* rhombohedral ScSbSe$_{2}$Te (space group R3m, no. 160): PBE+D3(BJ) ρ 5.652 g cm⁻³, ⟨d$_{NN}$⟩ 2.760 Å, lattice parameter a 4.009 Å, lattice parameter c 28.64 Å, average distance from the Sc site to its 6 nearest neighbors 2.815 Å
* monoclinic YSbO$_{2}$S (space group P2$_{1}$/m, no. 11): GGA-PBE ρ 4.49 g cm⁻³, ΔE vs. competing phases 11 meV atom⁻¹, energy of cohesion 5.33 eV atom⁻¹
* Li2NiGe (space group F-43m): r²SCAN ρ 5.00 g cm⁻³, ΔE vs. competing phases 23 meV atom⁻¹, energy of cohesion 3.27 eV atom⁻¹, density of states at the Fermi level 0.41 per eV per atom
* monoclinic AgMn$_{3}$O$_{6}$ (silver manganese oxide) (space group C2/m, no. 12): r2SCAN+U ρ 5.24 g cm⁻³, ΔE vs. competing phases 23 meV atom⁻¹
* YbAu (space group Cmcm): r²SCAN ρ 12.80 g cm⁻³, ΔE vs. competing phases -41 meV atom⁻¹, energy of cohesion 3.67 eV atom⁻¹, density of states at the Fermi level 0.95 per eV per atom
* perovskite HoCoO$_{3}$: GGA-PBE ρ 8.70 g cm⁻³, ΔE vs. competing phases 17 meV atom⁻¹
* hexagonal ScZrS$_{2}$ (scandium zirconium sulfide) (space group P6$_{3}$/mmc, no. 194), nonmagnetic calculation: r²SCAN ρ 4.65 g cm⁻³, energy of cohesion 5.83 eV atom⁻¹, density of states at the Fermi level 0.53 per eV per atom
* orthorhombic Tb-Ni-Hg compound TbNiHg (space group Cmcm, no. 63): GGA-PBEsol ρ 11.86 g cm⁻³, density of states at the Fermi level 0.61 per eV per atom